{"formula": "CrMoPt2Ni12", "sg": "Cmmm", "xc": "PBEsol", "distance from Cr to its farthest first-shell neighbor [Å]": 2.563}